First-principles data

Compound	Symmetry	Functional	Remark	Result
CePrBr5	P2_1/m	r2SCAN+rVV10	4f levels left out	energy above hull (E_hull) 1 meV per atom; crystallographic density Dx 5.16 g/cm³; net magnetisation (Pr-4f moments not included) 2 μB per formula unit
Fr3Ag2F9	P-3m1	r2SCAN	-	energy above hull (E_hull) 25 meV per atom; crystallographic density Dx 6.20 g/cm³; formation energy per atom including spin-orbit coupling -2.012 eV atom⁻¹
RbSb2S4	P-1	r2SCAN+rVV10	-	energy above hull (E_hull) 0.0 meV per atom; E_coh per atom 3.31 eV atom⁻¹; crystallographic density Dx 4.03 g/cm³; formation energy per atom including spin-orbit coupling -0.624 eV atom⁻¹
Sb3SeI4Cl3	P3m1	r2SCAN+rVV10	-	energy above hull (E_hull) 60 meV per atom; E_coh per atom 2.47 eV atom⁻¹; crystallographic density Dx 4.45 g/cm³; formation energy per atom including spin-orbit coupling -0.561 eV atom⁻¹
ZrH2Se	R3m	r2SCAN	-	energy above hull (E_hull) 0.0 meV per atom; E_coh per atom 4.14 eV atom⁻¹; crystallographic density Dx 5.78 g/cm³
Ca3Sn2O7	Cmcm	r2SCAN	-	energy above hull (E_hull) 58 meV per atom; E_coh per atom 5.30 eV atom⁻¹; crystallographic density Dx 4.95 g/cm³; formation energy per atom including spin-orbit coupling -2.573 eV atom⁻¹
AgH3C5O3S	P-1	r2SCAN	-	energy above hull (E_hull) 251 meV per atom; E_coh per atom 4.93 eV atom⁻¹; crystallographic density Dx 2.90 g/cm³
RaSrSi	Pnma	r2SCAN	-	energy above hull (E_hull) 0.0 meV per atom; E_coh per atom 3.04 eV atom⁻¹; crystallographic density Dx 4.99 g/cm³; formation energy per atom including spin-orbit coupling -0.399 eV atom⁻¹
BaNpO3	Pm-3m	r2SCAN+U	-	energy above hull (E_hull) 45 meV per atom; crystallographic density Dx 8.00 g/cm³
Ta2Mn2Ir2GaAl	P-4m2	r2SCAN	-	energy above hull (E_hull) 55 meV per atom; E_coh per atom 5.90 eV atom⁻¹; crystallographic density Dx 14.07 g/cm³; formation energy per atom including spin-orbit coupling -0.519 eV atom⁻¹
Ti2SnO6	P-31m	r2SCAN	-	energy above hull (E_hull) 45 meV per atom; E_coh per atom 6.09 eV atom⁻¹; crystallographic density Dx 5.33 g/cm³; formation energy per atom including spin-orbit coupling -2.793 eV atom⁻¹
Rb5N2I4	P2/m	r2SCAN+rVV10	-	energy above hull (E_hull) 24 meV per atom; E_coh per atom 3.06 eV atom⁻¹; crystallographic density Dx 3.81 g/cm³; formation energy per atom including spin-orbit coupling -1.277 eV atom⁻¹
C12H12F12	P-1	r2SCAN+rVV10	-	energy above hull (E_hull) 225 meV per atom; E_coh per atom 4.54 eV atom⁻¹; crystallographic density Dx 1.96 g/cm³
C3H10CuO8	P-1	r2SCAN+rVV10	-	energy above hull (E_hull) 52 meV per atom; E_coh per atom 4.30 eV atom⁻¹; crystallographic density Dx 2.18 g/cm³
Rb3MnCl5	I4/mcm	r2SCAN+U+rVV10	-	energy above hull (E_hull) 19 meV per atom; crystallographic density Dx 3.01 g/cm³
Li2Cu2ThSe4	C2/m	r2SCAN	-	energy above hull (E_hull) 50 meV per atom; E_coh per atom 4.17 eV atom⁻¹; crystallographic density Dx 5.80 g/cm³; formation energy per atom including spin-orbit coupling -1.167 eV atom⁻¹
Sr5Bi2O2	P4/mmm	r2SCAN+rVV10	-	energy above hull (E_hull) 61 meV per atom; E_coh per atom 4.25 eV atom⁻¹; crystallographic density Dx 5.75 g/cm³; formation energy per atom including spin-orbit coupling -1.953 eV atom⁻¹
TcSbO2F8	P21/c	r2SCAN+rVV10	-	energy above hull (E_hull) 0.0 meV per atom; E_coh per atom 4.06 eV atom⁻¹; crystallographic density Dx 4.01 g/cm³; formation energy per atom including spin-orbit coupling -2.204 eV atom⁻¹
C18H13BrN2O2	Pc	r2SCAN+rVV10	-	energy above hull (E_hull) 258 meV per atom; E_coh per atom 5.24 eV atom⁻¹; crystallographic density Dx 1.71 g/cm³
NaLi4I5	I4/mmm	r2SCAN+rVV10	-	energy above hull (E_hull) 11 meV per atom; E_coh per atom 2.86 eV atom⁻¹; crystallographic density Dx 4.08 g/cm³; formation energy per atom including spin-orbit coupling -1.361 eV atom⁻¹
CsMnSbS3	Cmcm	r2SCAN+rVV10	-	energy above hull (E_hull) 65 meV per atom; E_coh per atom 3.61 eV atom⁻¹; crystallographic density Dx 4.11 g/cm³; formation energy per atom including spin-orbit coupling -0.897 eV atom⁻¹
ZrPN3	C2/c	r2SCAN	-	energy above hull (E_hull) 0.0 meV per atom; E_coh per atom 5.89 eV atom⁻¹; crystallographic density Dx 4.94 g/cm³
Mn2FeTaO6	R3	r2SCAN+U	-	energy above hull (E_hull) 29 meV per atom; crystallographic density Dx 6.59 g/cm³; formation energy per atom including spin-orbit coupling -2.369 eV atom⁻¹
C13H23ClO	P2_1	r2SCAN+rVV10	-	energy above hull (E_hull) 74 meV per atom; E_coh per atom 4.38 eV atom⁻¹; crystallographic density Dx 1.28 g/cm³